First-principles data

Rb3TeSe2 in P-62m | r²SCAN+rVV10 | main component V_zz of the EFG tensor at Te: 85.2 ×10²¹ V/m² | quadrupole asymmetry parameter for tellurium: 0.00 | main component V_zz of the EFG tensor at Se: 62.9 ×10²¹ V/m² | quadrupole asymmetry parameter for selenium: 0.00
BiMnSe2Cl in C2/m | r²SCAN+rVV10 | main component V_zz of the EFG tensor at Bi: -21.4 ×10²¹ V/m² | quadrupole asymmetry parameter for bismuth: 0.22 | absolute value of the nuclear quadrupole coupling constant of bismuth: 218 MHz | highest-frequency Bi NQR line: 36.2 MHz | main component V_zz of the EFG tensor at Cl: -6.47 ×10²¹ V/m² | quadrupole asymmetry parameter for chlorine: 0.63
Sr-Ag-In compound Sr3AgIn3 in C2/m | r2SCAN meta-GGA | main component V_zz of the EFG tensor at Ag: -9.47 ×10²¹ V/m² | quadrupole asymmetry parameter for silver: 0.25
Ca-Hf-Ir compound CaHfIr2 in P4/mmm | r2SCAN meta-GGA | main component V_zz of the EFG tensor at Ca: -2.39 ×10²¹ V/m² | quadrupole asymmetry parameter for calcium: 0.00 | absolute value of the nuclear quadrupole coupling constant of calcium: 2.36 MHz | highest-frequency Ca NQR line: 0.505 MHz | main component V_zz of the EFG tensor at Hf: -2.70 ×10²¹ V/m² | quadrupole asymmetry parameter for hafnium: 0.00
Ca2MnRhO6 (calcium manganese rhodium oxide) in P21/m | r²SCAN+U | main component V_zz of the EFG tensor at Mn: 0.53 ×10²¹ V/m² | quadrupole asymmetry parameter for manganese: 0.77 | absolute value of the nuclear quadrupole coupling constant of manganese: 4.27 MHz | highest-frequency Mn NQR line: 1.17 MHz | main component V_zz of the EFG tensor at Rh: 9.63 ×10²¹ V/m² | quadrupole asymmetry parameter for rhodium: 0.36
Cu2CrO4 (copper chromium oxide) in I41/amd | r²SCAN+U | main component V_zz of the EFG tensor at Cu: -12.3 ×10²¹ V/m² | quadrupole asymmetry parameter for copper: 0.09 | absolute value of the nuclear quadrupole coupling constant of copper: 65.7 MHz | highest-frequency Cu NQR line: 32.9 MHz | main component V_zz of the EFG tensor at Cr: -1.36 ×10²¹ V/m² | quadrupole asymmetry parameter for chromium: 0.00
Rh-Pd-Zn compound RhPdZn4 in C2/m | r2SCAN meta-GGA | main component V_zz of the EFG tensor at Rh: -3.76 ×10²¹ V/m² | quadrupole asymmetry parameter for rhodium: 0.88 | main component V_zz of the EFG tensor at Pd: -7.34 ×10²¹ V/m² | quadrupole asymmetry parameter for palladium: 0.40 | absolute value of the nuclear quadrupole coupling constant of palladium: 117 MHz | highest-frequency Pd NQR line: 34.1 MHz
Ca3Pd4Ge4 (calcium palladium germanide) in I-43m | r2SCAN meta-GGA | main component V_zz of the EFG tensor at Ca: -4.90 ×10²¹ V/m² | quadrupole asymmetry parameter for calcium: 0.00 | absolute value of the nuclear quadrupole coupling constant of calcium: 4.84 MHz | highest-frequency Ca NQR line: 1.04 MHz | main component V_zz of the EFG tensor at Pd: 0.12 ×10²¹ V/m² | quadrupole asymmetry parameter for palladium: 0.00
Y-Zn-In-Al compound Y4Zn2InAl in R-3m | r2SCAN meta-GGA | main component V_zz of the EFG tensor at Zn: 0.02 ×10²¹ V/m² | main component V_zz of the EFG tensor at In: 0.47 ×10²¹ V/m² | quadrupole asymmetry parameter for indium: 0.00 | absolute value of the nuclear quadrupole coupling constant of indium: 8.83 MHz | highest-frequency In NQR line: 1.47 MHz | main component V_zz of the EFG tensor at Al: -0.04 ×10²¹ V/m²
Sr-Mg-Cu compound SrMgCu4 in F-43m | r2SCAN meta-GGA | main component V_zz of the EFG tensor at Sr: 0.00 ×10²¹ V/m² | main component V_zz of the EFG tensor at Mg: 0.00 ×10²¹ V/m² | main component V_zz of the EFG tensor at Cu: -3.94 ×10²¹ V/m² | quadrupole asymmetry parameter for copper: 0.00 | absolute value of the nuclear quadrupole coupling constant of copper: 21.0 MHz | highest-frequency Cu NQR line: 10.5 MHz
PbEuTe2 (lead europium telluride) in P4/mmm | r²SCAN+rVV10 | main component V_zz of the EFG tensor at Pb: 1.55 ×10²¹ V/m² | quadrupole asymmetry parameter for lead: 0.06 | main component V_zz of the EFG tensor at Eu: 0.90 ×10²¹ V/m² | quadrupole asymmetry parameter for europium: 0.03 | absolute value of the nuclear quadrupole coupling constant of europium: 19.7 MHz | highest-frequency Eu NQR line: 5.91 MHz
HfSiAs in P4/nmm | r2SCAN meta-GGA | main component V_zz of the EFG tensor at As: 6.85 ×10²¹ V/m² | quadrupole asymmetry parameter for arsenic: 0.00 | absolute value of the nuclear quadrupole coupling constant of arsenic: 51.5 MHz | highest-frequency As NQR line: 25.8 MHz
SrNiIrP2 in I-4m2 | r2SCAN meta-GGA | main component V_zz of the EFG tensor at Sr: -2.08 ×10²¹ V/m² | quadrupole asymmetry parameter for strontium: 0.00 | absolute value of the nuclear quadrupole coupling constant of strontium: 15.3 MHz | highest-frequency Sr NQR line: 2.55 MHz | main component V_zz of the EFG tensor at Ni: 3.81 ×10²¹ V/m² | quadrupole asymmetry parameter for nickel: 0.00
V-Pd-Zn compound VPd9Zn2 in P4/mmm | r2SCAN meta-GGA | main component V_zz of the EFG tensor at V: 1.48 ×10²¹ V/m² | quadrupole asymmetry parameter for vanadium: 0.00 | absolute value of the nuclear quadrupole coupling constant of vanadium: 1.86 MHz | highest-frequency V NQR line: 0.399 MHz | main component V_zz of the EFG tensor at Zn: 0.35 ×10²¹ V/m² | quadrupole asymmetry parameter for zinc: 0.00
Ti3Ru4Sn in Pmmm | r2SCAN meta-GGA | main component V_zz of the EFG tensor at Sn: 8.70 ×10²¹ V/m² | quadrupole asymmetry parameter for tin: 1
PbCuTe2O7 in Pbcm | r²SCAN+U | main component V_zz of the EFG tensor at Pb: -11.5 ×10²¹ V/m² | quadrupole asymmetry parameter for lead: 0.01 | main component V_zz of the EFG tensor at Cu: -13.8 ×10²¹ V/m² | quadrupole asymmetry parameter for copper: 0.07 | absolute value of the nuclear quadrupole coupling constant of copper: 73.5 MHz | highest-frequency Cu NQR line: 36.8 MHz
YMgO (yttrium magnesium oxide) in Cmce | r2SCAN meta-GGA | main component V_zz of the EFG tensor at O: 0.49 ×10²¹ V/m² | quadrupole asymmetry parameter for oxygen: 0.17 | absolute value of the nuclear quadrupole coupling constant of oxygen: 0.306 MHz | highest-frequency O NQR line: 0.091 MHz
YBiSe3 (yttrium bismuth selenide) in P21/m | r²SCAN+rVV10 | main component V_zz of the EFG tensor at Y: 1.28 ×10²¹ V/m² | quadrupole asymmetry parameter for yttrium: 0.69 | main component V_zz of the EFG tensor at Bi: 7.90 ×10²¹ V/m² | quadrupole asymmetry parameter for bismuth: 0.06 | absolute value of the nuclear quadrupole coupling constant of bismuth: 80.6 MHz | highest-frequency Bi NQR line: 13.4 MHz
AgVTeO6 in P-31c | r2SCAN meta-GGA | main component V_zz of the EFG tensor at Ag: 0.74 ×10²¹ V/m² | quadrupole asymmetry parameter for silver: 0.00 | main component V_zz of the EFG tensor at V: 1.46 ×10²¹ V/m² | quadrupole asymmetry parameter for vanadium: 0.00 | absolute value of the nuclear quadrupole coupling constant of vanadium: 1.84 MHz | highest-frequency V NQR line: 0.394 MHz
Cs2PbIBrCl2 in I4mm | r²SCAN+rVV10 | main component V_zz of the EFG tensor at Pb: -11.6 ×10²¹ V/m² | quadrupole asymmetry parameter for lead: 0.00 | main component V_zz of the EFG tensor at I: 12.9 ×10²¹ V/m² | quadrupole asymmetry parameter for iodine: 0.00 | absolute value of the nuclear quadrupole coupling constant of iodine: 215 MHz | highest-frequency I NQR line: 64.5 MHz
copper indium selenide (CuInSe2) in P3m1 | r²SCAN+rVV10 | main component V_zz of the EFG tensor at Cu: 6.65 ×10²¹ V/m² | quadrupole asymmetry parameter for copper: 0.00 | absolute value of the nuclear quadrupole coupling constant of copper: 35.4 MHz | highest-frequency Cu NQR line: 17.7 MHz | main component V_zz of the EFG tensor at In: -10.9 ×10²¹ V/m² | quadrupole asymmetry parameter for indium: 0.00
C9H17NO3 in P-1 | r²SCAN+rVV10 | main component V_zz of the EFG tensor at N: -6.30 ×10²¹ V/m² | quadrupole asymmetry parameter for nitrogen: 0.31 | absolute value of the nuclear quadrupole coupling constant of nitrogen: 3.11 MHz | highest-frequency N NQR line: 2.57 MHz
Y4GeSiS2 in I-4m2 | r2SCAN meta-GGA | main component V_zz of the EFG tensor at Ge: -0.54 ×10²¹ V/m² | quadrupole asymmetry parameter for germanium: 0.00 | absolute value of the nuclear quadrupole coupling constant of germanium: 2.56 MHz | highest-frequency Ge NQR line: 0.426 MHz | main component V_zz of the EFG tensor at Si: -0.39 ×10²¹ V/m² | quadrupole asymmetry parameter for silicon: 0.00
Y2V4Al3C3 (yttrium vanadium aluminum carbide) in C2/c | r2SCAN meta-GGA | main component V_zz of the EFG tensor at Y: 2.89 ×10²¹ V/m² | quadrupole asymmetry parameter for yttrium: 0.88